Calculated properties

- monoclinic Co2 In5 Ti4 (space group P2/m): DFT (r2SCAN) shear elastic modulus 64.6 GPa, modulus of elasticity in tension 160 GPa, Poisson's ratio 0.24, ρ_calc 7.43 g/cm^3, inverse volume compressibility 103 GPa, universal elastic anisotropy (AU) 0.16
- cubic Al1 Fe4 Zr1 (space group F4̄3m): DFT (r2SCAN) shear elastic modulus 75 GPa
- monoclinic Mn1 Se7 Y4 (space group Cm): r²SCAN+rVV10 shear elastic modulus 32.0 GPa, modulus of elasticity in tension 83.1 GPa, Poisson's ratio 0.30, ρ_calc 5.38 g/cm^3, inverse volume compressibility 68.2 GPa, universal elastic anisotropy (AU) 0.36
- triclinic As15 Cd8 Mo1 (space group P1): r²SCAN+rVV10 shear elastic modulus 17 GPa, modulus of elasticity in tension 44 GPa
- Mn2NiAl3 (space group P4/mmm): DFT (r2SCAN) shear elastic modulus 78.1 GPa, modulus of elasticity in tension 187 GPa, Poisson's ratio 0.20, ρ_calc 5.28 g/cm^3, inverse volume compressibility 103 GPa, universal elastic anisotropy (AU) 1.6
- Ba2Mn3Sb2O2 (space group I4/mmm): DFT (r2SCAN) shear elastic modulus 36.7 GPa, modulus of elasticity in tension 89.9 GPa, Poisson's ratio 0.23, ρ_calc 6.02 g/cm^3, inverse volume compressibility 53.4 GPa, universal elastic anisotropy (AU) 0.40
- trigonal Al2 Cu4 Ti3 (space group P3̄m1): DFT (r2SCAN) shear elastic modulus 65 GPa, modulus of elasticity in tension 168 GPa
- Mn2FeP (space group Pmmm): DFT (r2SCAN) shear elastic modulus 68 GPa, modulus of elasticity in tension 169 GPa